Simulation summary

HSE06 hybrid DFT run on As2BaInLi (P2/m) finished: ΔHf = -0.9 eV per atom
phonons alone in r2SCAN, at 300 K run on hexagonal B2Ti finished: r2SCAN electron mean free path at 300 K = 37.8 nm
PBEsol+DMFT at 600 K run on YCrO3 (Pnma), double counting: following, kelvin: 600 finished: percentage of magnetic-ion-derived states at the poorer edge of the DMFT gap Eg, reported as 0 if Eg is zero or set by a wide band = 77 %, average long-lived magnetic moment of the Cr atoms from DMFT = 2.9 Bohr magnetons
GGA-PBEsol run on CN2Nb2Ta (P-6m2) finished: ρλ along the c-axis = 45.21 10⁻¹⁶ Ω m², Poisson's ratio (Voigt–Reuss–Hill average) = 0.241, polycrystalline longitudinal elastic wave velocity vl = 7.574 km/s, vt (polycrystal) = 4.423 km/s, Debye temperature ΘD from the average sound velocity = 659.9 K
GGA-PBEsol run on AlAsBN (R3m), uniaxial strain ε = -2% along [0001] finished: average volume per atom = 12 Å3/atom
r2SCAN+rVV10 run on KTaB2O6 (Pna21) finished: calculated energy gap = 4.5 eV
r2SCAN meta-GGA run on KHoTi2O6 (Pmc21) finished: max. k_t² = 24.5 %, highest longitudinal piezoelectric charge constant = 33.6 pC/N, maximum longitudinal piezoelectric constant e33 = 4.82 C m⁻², maximum effective transverse piezoelectric coefficient e31,f = 3.34 C m⁻², maximum piezoelectric voltage constant g33 = 65.0 mV m/N, maximum piezoelectric energy-harvesting FOM (e31,f)²/(ε_0ε_r) = 20.8 GPa
GGA-PBEsol run on δ-AuSn finished: product of resistivity and electron mean free path in the ab plane = 10.38 10⁻¹⁶ Ω m², ρλ along the c-axis = 12.24 10⁻¹⁶ Ω m²
GGA-PBEsol run on Heusler Cu2InY (Fm-3m) finished: single-crystal elastic constant C44 = 50.48 GPa, Poisson's ratio (Voigt–Reuss–Hill average) = 0.308, polycrystalline longitudinal elastic wave velocity vl = 4.434 km/s, vt (polycrystal) = 2.336 km/s, Debye temperature ΘD from the average sound velocity = 299.6 K
r2SCAN+rVV10 run on Cl5Na4Tl (C2/m) finished: calculated density = 3.31 g/cm³, energy relative to the most stable decomposition products = 33 meV per atom, cohesive energy = 3.27 eV per atom
GGA-PBE run on AcBaCl6Cs (P-6) finished: calculated density = 4.19 g/cm³, energy relative to the most stable decomposition products = 15 meV per atom, cohesive energy = 4.11 eV per atom
r2SCAN meta-GGA run on Si2N3H (Cmc21) finished: calculated energy gap = 5.6 eV
r2SCAN meta-GGA run on AgLiO4Sr2 (P4/mmm) finished: average volume per atom = 14 Å3/atom
r2SCAN+U+rVV10 run on BFeH3O4 (P-1) finished: calculated density = 2.80 g/cm³, energy relative to the most stable decomposition products = 1 meV per atom
HSE06 hybrid DFT run on Ba2NiO6Tc (Fm-3m) finished: maximum local moment m_max = 1.75 Bohr magnetons, magnetization = 0.00 T, energy of the lowest non-ferromagnetic order relative to the ferromagnetic state = -16 meV per magnetic atom
r2SCAN+rVV10 run on Br2H6N2Ni (Imm2) finished: maximum local moment m_max = 1.44 Bohr magnetons, magnetization = 0.00 T